Formula  Symmetry  Case  Theory  Remark  Result  measured
tetragonal Pb2Co2Ir2ZrHf  #115  -  PBEsol  -  C13 174.1 GPa; C33 227.5 GPa; C44 66.54 GPa; largest local magnetic moment (spin contribution) 0.899 μ_B; Hill-averaged Poisson ratio 0.385; vL (polycrystal) 3.957 km s⁻¹  -
W2B on Ge(111)  -  -  r²SCAN  -  specific interfacial energy 2.06 J/m2  -
SiB3  Imma  (010) surface  r²SCAN  may be polar  surface energy per unit area 2.09 J/m2  -
monoclinic Au2GaScO6  #10  -  LDA  doubtful  effective mass of electrons 3.23 mₑ  -
InGaB2P4  Amm2  -  PET-MAD-S 1.6 (machine-learned potential)  -  bulk elastic modulus 107 GPa  -
triclinic Ti2PbSrO6  #2  neutral titanium vacancy (site 1 of 2), supercell of 40 atoms  HSE06  -  computed max. energy gap near EF 1.417 eV; computed energy gap between occupied and unoccupied states 1.212 eV; total spin magnetic moment of the cell 2 μ_B; largest local magnetic moment (spin contribution) 0.900 μ_B  Pb0.5Sr0.5TiO3 (alloy): optical gap 3.55 eV (film)
triclinic C14H15N3O5S2  #1  -  HSE06  -  computed minimum direct band gap 2.92 eV; computed fundamental gap including spin–orbit effects 2.92 eV  -
rhombohedral Zn3Mg2SSe4  #160  -  vdW-DF-C09  doubtful: it includes the strain energy of another functional's geometry  E_form -0.92 eV atom⁻¹  -
YF3  P63/m  interstitial Cu, in the growth that favours it most  r²SCAN with HSE06 band edges  further charges may be stable  defect formation energy E^f for a mid-gap Fermi level 1.53 eV  -
HfZrTi2Sn2S12  P1  -  rev-vdW-DF2  -  E_form -1.19 eV atom⁻¹  -
triclinic C2H3KN8O2  #2  electrons in the conduction band  r²SCAN+SOC  -  thermopower S with 1e+18 carriers/cm³ at 600 K -709 uV/K; thermopower S with 1e+19 carriers/cm³ at 600 K -510 uV/K; thermopower S with 1e+20 carriers/cm³ at 600 K -312 uV/K; thermopower S with 1e+21 carriers/cm³ at 600 K -116 uV/K  -
tetragonal NbHfPbCaO6  #129  -  PBEsol+DMFT  -  largest long-lived d-shell local moment in the paramagnetic state 0.359 μ_B; largest equal-time local magnetic moment of any d shell 1.469 μ_B; quasi-particle mass in units of the bare band mass 1.268  -
Mo(110) on a ThO2(110) substrate  -  -  r²SCAN+rVV10  -  film–substrate separation 2.21 Å  -
triclinic HgCd5MgTe7  #1  neutral antisite mercury on the cadmium sublattice (site 2 of 5), 28-atom supercell, referenced to the pure elements  optB88-vdW  doubtful: it includes the strain energy of another functional's geometry  formation enthalpy 0.72 eV  -
monoclinic IrCuSrO6  #5  -  r²SCAN  -  magnetization M 0.00 μB/atom  -
PdAuIn2  P-3m1  -3% biaxial strain in the (0001) plane  PET-OMat-S (machine-learned potential)  -  cell volume per atom 21.6 Å³/atom  -
Sc3Al2N5  I4/mmm  -  r²SCAN  -  bulk elastic modulus 223 GPa  -
rhombohedral K3B6O10Br  #160  oxygen vacancy, on the 3a site, fractional coordinates 0, 0, 0.66  DD-RSH-CAM  further charges may be stable  (2+/0) charge transition level above the VBM 4.89 eV; (2+/0) charge transition level below the CBM 3.95 eV  -
monoclinic PtNiNb4  #10  -  HSE06  -  average DOS within approximately ±0.4 eV of the Fermi level 0.622 states/eV per atom; enthalpy of mixing ΔH_mix from the Fmmm end members Nb2Pt and Nb2Ni -11.93 meV/atom  -
trigonal TiVS3Se  #156  -  rVV10+SOC  -  average DOS within approximately ±0.2 eV of the Fermi level 0.364 states/eV per atom; largest local magnetic moment (spin contribution) 0.973 μ_B; largest single-atom μ_orb (magnitude) 0.008 μ_B  -
ZnIn2Te2Se2  C2  -  r²SCAN  -  NLO coefficient d_powder 61.8 pm/V; maximum second-order NLO coefficient d for co-polarized fundamental and SH waves 104 pm/V; Miller's delta 0.189 pm/V  -
orthorhombic TaCu3Se2S2 (110)  #35  -  r²SCAN  -  surface semi-local DFT electron affinity (EA) 2.77 eV; VBM depth below vacuum (semi-local functional) 4.68 eV  -
SrMg5P4  P-3m1  -  r²SCAN  -  highest polar longitudinal optical phonon frequency 400 cm^-1  -
cubic KMgF3(110)/hexagonal CaP(10-10)  -  -  r²SCAN+rVV10 with HSE06 band edges  -  valence band offset ΔEv (positive if lower in CaP) -6.82 eV; conduction band offset ΔEc (positive if lower in CaP) 1.95 eV  -
rhombohedral LiF2H  #166  neutral hydrogen vacancy, supercell of 32 atoms  HSE06  -  computed max. energy gap near EF 6.516 eV; computed energy gap between occupied and unoccupied states 4.065 eV; total spin magnetic moment of the cell 1 μ_B; largest local magnetic moment (spin contribution) 0.459 μ_B  -
VNbGaC  #194  random-alloy phase  r²SCAN  -  mean first-shell distance R for V–C pairs 2.04 Å; mean first-shell distance R for Nb–C pairs 2.16 Å  -
MnFe3B4  Pm  (001) surface, ending in Fe over B, B and Mn and, on the other side, ending in Fe over B, B, Fe and Mn  r²SCAN  -  average surface energy of the two slab faces 2.83 J/m2; mean direction-averaged surface stress (tensile positive) 0.2 N/m  -
tetragonal ZrSc3  #123  -  PBEsol  -  C13 51.41 GPa; C33 87.61 GPa; C44 44.53 GPa; orientationally averaged unscreened plasma frequency 3.481 eV; ωp (basal plane) 3.612 eV; c-axis unscreened plasma energy 3.203 eV  -
tetragonal RhCuCaF6  #102  -  r²SCAN  without LO-TO splitting  highest-frequency Γ mode without LO–TO splitting 525 cm^-1  -
Ca2Al2O5  Ima2  Ca vacancy  HSE06  -  (-/2-) charge transition level above the VBM 0.80 eV; (-/2-) charge transition level below the CBM 4.55 eV  -
orthorhombic Ag4PtPd  #47  -  r²SCAN  -  imaginary dielectric function ε2 (interband only) at 3 eV 9.0; imaginary dielectric function ε2 (interband only) at 5 eV 4.4  -
orthorhombic Pt2MgCuO6  #65  -  r²SCAN  -  computed energy band gap 0.87 eV  -